Simulation summary

Task: estimate the r2SCAN+rVV10 result for Br6Ca2CsIn (R3).
Answer: volume of the unit cell (hexagonal axes, 30 atoms) 1057 Å³ and volume per atom 35.23 Å³

Q: What does DFT-r2SCAN give for NiPa (P21/m)?
A: The cell volume (Z = 4) is 139.4 Å³ and the volume per atom is 17.43 Å³.

Q: What does SevenNet-0 (machine-learned potential) give for Ca3In2Mg2 (Immm)?
A: The unit cell volume (14 atoms) is 408.4 Å³ and the volume per atom is 29.17 Å³.

Task: estimate the MACE-MPA-0 (machine-learned potential) result for CuGaO6Si2 (C2/c).
Answer: conventional cell volume 584.5 Å³ and number of formula units Z 4

Task: estimate the DFT-r2SCAN result for C3N6Y2 (C2/m).
Answer: unit cell volume (22 atoms) 280.3 Å³

Task: estimate the r2SCAN+rVV10 result for MoNO7Se (P21/c).
Answer: unit cell volume 562.8 Å³, number of atoms in the cell 40 and volume per atom 14.07 Å³

Task: estimate the rev-vdW-DF2 result for PtSe8Sn3 (C2/m).
Answer: cell volume 600.2 Å³, number of atoms in the cell 24 and volume per atom 25.01 Å³

Task: estimate the r2SCAN+rVV10 result for B6NaSi (Cmce).
Answer: volume of the conventional unit cell 595.2 Å³, number of formula units Z 8 and volume per atom 9.300 Å³

Q: What does DFT-HSE06 give for In3GaN4 (Cm)?
A: The conventional cell volume is 229.9 Å³ and the number of formula units Z is 2.

Task: estimate the DFT-PBEsol result for Pt4I3Br9 (P1).
Answer: conventional cell volume 447.8 Å³, number of atoms in the cell 16 and volume per atom 27.99 Å³

Q: What does MS2 give for rocksalt SnTe?
A: The conventional cell volume is 255.3 Å³ and the number of atoms in the cell is 8.

Q: What does rev-vdW-DF2 give for C49 Si2Ti (Cmcm)?
A: The unit cell volume is 173.3 Å³ and the number of formula units Z is 4.

Task: estimate the DFT-r2SCAN result for AgZrO3 (P-1).
Answer: cell volume 140.5 Å³ and number of formula units Z 2

Q: What does DFT-PBEsol give for PoZr (P63/mmc)?
A: The unit cell volume is 100.5 Å³ and the number of formula units Z is 2.

Q: What does DFT-PBEsol give for YPt5As (P4/mmm)?
A: The cell volume V is 116.8 Å³ and the number of atoms in the cell is 7.

Task: estimate the r2SCAN+rVV10 result for Cl6LiLuRb2 (Fm-3m).
Answer: cell volume 1048 Å³ and number of atoms in the cell 40